{"formula": "ScTa6Nb2", "sg": "P-3m1, #164", "xc": "DFT-r2SCAN", "conventional cell volume (Z = 1) [Å³]": 167.2}
{"formula": "GaGeSb", "sg": "R-3m", "xc": "DFT-PBEsol", "unit cell volume (hexagonal axes) [Å³]": 480.4, "number of formula units Z": 6}
{"formula": "Fe8Al", "sg": "I4/mmm", "xc": "DFT-PBEsol", "unit-cell volume (Z = 2) [Å³]": 198.9}
{"formula": "VRh2Pt", "sg": "Ama2, #40", "xc": "DFT-r2SCAN", "unit cell volume [Å³]": 220.7, "number of formula units Z": 4, "volume per atom [Å³]": 13.80}
{"formula": "TaReB", "sg": "Pmma", "xc": "DFT-r2SCAN", "unit cell volume [Å³]": 224.3, "number of formula units Z": 6, "volume per atom [Å³]": 12.46}
{"formula": "Tm4AsS3", "sg": "Pm-3m", "xc": "r2SCAN+rVV10", "unit-cell volume (8 atoms) [Å³]": 164.3}
{"formula": "Pd5TlP", "sg": "P4/mmm, #123", "xc": "DFT-r2SCAN", "volume of the unit cell (Z = 1) [Å³]": 111.0}
{"formula": "GaAlSb2", "sg": "R3m, #160", "xc": "r2SCAN+rVV10", "cell volume (hexagonal axes) [Å³]": 346.0, "number of formula units Z": 3}
{"formula": "MnAu3", "sg": "Pm-3m", "xc": "DFT-PBEsol", "remark": "not the ground state", "unit cell volume (Z = 1) [Å³]": 65.93}
{"formula": "CrMnSb", "sg": "P4_2/mmc, #131", "xc": "DFT-r2SCAN", "volume of the conventional unit cell (Z = 2) [Å³]": 130.2}
{"formula": "ScIr2NiB", "sg": "P4/mmm, #123", "xc": "SevenNet-0 (machine-learned potential)", "unit-cell volume [Å³]": 69.78, "number of atoms in the cell": 5}
{"formula": "C3H14FInN2O6P2", "sg": "P-1, #2", "xc": "r2SCAN+rVV10", "unit cell volume [Å³]": 512.1, "number of formula units Z": 2, "volume per atom [Å³]": 8.830}
{"formula": "Nb5Se2", "sg": "I4/mmm, #139", "xc": "r2SCAN+rVV10", "unit cell volume [Å³]": 264.0, "number of atoms in the cell": 14}
{"formula": "ZrRhAl5", "sg": "P4/mmm, #123", "xc": "HISS", "unit cell volume [Å³]": 116.6, "number of formula units Z": 1}
{"formula": "In2Ga3AlAs6", "sg": "P1, #1", "xc": "DFT-PBEsol", "cell volume V (Z = 2) [Å³]": 586.8}
{"formula": "CaCo2Si", "sg": "R-3m, #166", "xc": "DFT-r2SCAN", "unit cell volume (hexagonal axes, Z = 3) [Å³]": 215.4}
{"formula": "NaBiO2", "sg": "R-3m, #166", "xc": "MACE-MPA-0 (machine-learned potential)", "unit-cell volume (hexagonal axes, Z = 3) [Å³]": 188.6}
{"formula": "MnRu3Si8", "sg": "P4/mmm, #123", "xc": "DFT-r2SCAN", "unit-cell volume [Å³]": 166.8, "number of formula units Z": 1, "volume per atom [Å³]": 13.90}
{"formula": "RbOs2O6 beta-pyrochlore", "xc": "DFT-r2SCAN", "unit cell volume (Z = 8) [Å³]": 1034}
{"formula": "SiGe", "sg": "P3m1, #156", "xc": "DFT (LDA)", "volume of the conventional unit cell [Å³]": 164.6, "number of formula units Z": 4}
{"formula": "YAlSi", "sg": "P-62m, #189", "xc": "SG4", "unit cell volume [Å³]": 170.7, "number of atoms in the cell": 9}
{"formula": "NiZrCl6", "sg": "R-3, #148", "xc": "r2SCAN+U", "unit-cell volume (hexagonal axes, Z = 3) [Å³]": 557.3}
{"formula": "CSi7", "sg": "P-4m2, #115", "xc": "PET-OMat-S (machine-learned potential)", "unit cell volume (Z = 1) [Å³]": 140.5, "volume per atom [Å³]": 17.57}
{"formula": "SrAl2SiSn", "sg": "P3m1, #156", "xc": "DFT-r2SCAN", "unit cell volume [Å³]": 126.2, "number of formula units Z": 1, "volume per atom [Å³]": 25.25}